According to r2SCAN+U+rVV10, RbTlMnBr4 (space group No. 11) has a Weiss constant θ of -5.1 K.